CoPd [P4/mmm]
functional: PBE
total spin moment: 2.27 μB/formula unit

KPbBi [Pnma]
functional: r2SCAN+rVV10
total spin moment: 0.00 μB/formula unit

YRh3B2 [P6/mmm]
functional: r2SCAN
total spin moment: 0.00 μB/formula unit

Gd5P7 [C2/m]
functional: r2SCAN
remark: the magnetic order is undecided
total spin moment: 0.00 μB/formula unit

Lu2Sc2O4(OH)2Se [R3m]
functional: vdW-DF-cx
total spin moment: 0.00 μB/formula unit

Heusler MnPd2Sb [Fm-3m]
functional: TPSS
total spin moment: 4.39 μB/formula unit

NiP3O9 [P1]
functional: r2SCAN
total spin moment: 1.00 μB/formula unit

TiFe6Ga [P4/mmm]
functional: r2SCAN
total spin moment: 13.22 μB/formula unit

KGaAsH [P3m1]
functional: r2SCAN
total spin moment: 0.00 μB/formula unit

Zr2NiZn3 [P63/mmc]
functional: r2SCAN
total spin moment: 1.96 μB/formula unit

Bi2SnS4 [R-3m]
functional: HSE06+D3
total spin moment: 0.00 μB/formula unit

Ag3Al2Si3BO12 [Cc]
functional: HSE06
total spin moment: 0.00 μB/formula unit

Sc3MnGa3 [C2/m]
functional: r2SCAN
total spin moment: 2.85 μB/formula unit

FeTi4(PO4)6 [P-1]
functional: r2SCAN+U
total spin moment: 4.00 μB/formula unit

Cs2ThI3Cl3 [P21]
functional: r2SCAN
total spin moment: 0.00 μB/formula unit

Sc3ZrCo2Ga2 [Pn-3m]
functional: r2SCAN
total spin moment: 2.2 μB/formula unit